trigonal TlPt2Se3 (thallium platinum selenide) [P-3m1] was studied in r²SCAN + SOC, where its energy separation of the spin-split valence bands equals 0.00 meV, its VB spin-splitting coefficient α equals 0.00 eV Å, its energy separation of the spin-split conduction bands equals 0.00 meV and its conduction-band spin-splitting constant α equals 0.00 eV Å.
Within r²SCAN + SOC, triclinic TiNbSbO6 [P-1] is found to have an energy separation of the spin-split valence bands of 0.00 meV, a VB spin-splitting coefficient α of 0.00 eV Å, an energy separation of the spin-split conduction bands of 0.00 meV and a conduction-band spin-splitting constant α of 0.00 eV Å.
monoclinic Rb6ICl5 [C2/m] was studied in r²SCAN + SOC, where its energy separation of the spin-split valence bands equals 0.00 meV, its VB spin-splitting coefficient α equals 0.00 eV Å, its energy separation of the spin-split conduction bands equals 0.00 meV and its conduction-band spin-splitting constant α equals 0.00 eV Å.
orthorhombic sodium yttrium borohydride (NaY(BH4)4) [C2221] was studied in r²SCAN + SOC, where its energy separation of the spin-split valence bands equals 0.00 meV and its energy separation of the spin-split conduction bands equals 1 meV.
orthorhombic Ga2Se2S [Imm2] was studied in r²SCAN + SOC, where its energy separation of the spin-split valence bands equals 0.00 meV, its energy separation of the spin-split conduction bands equals 0.00 meV and its conduction-band spin-splitting constant α equals 0.24 eV Å.
Within r²SCAN + SOC, RbBe2F5 [C2] is found to have an energy separation of the spin-split valence bands of 26 meV and an energy separation of the spin-split conduction bands of 0.00 meV.
Within r²SCAN + SOC, triclinic C16H16Cl2GaNO3 [P-1] is found to have an energy separation of the spin-split valence bands of 0.00 meV, a VB spin-splitting coefficient α of 0.00 eV Å, an energy separation of the spin-split conduction bands of 0.00 meV and a conduction-band spin-splitting constant α of 0.00 eV Å.
Within r²SCAN + SOC, C30H24N4O2 [P1] is found to have an energy separation of the spin-split valence bands of 0.00 meV and an energy separation of the spin-split conduction bands of 0.00 meV.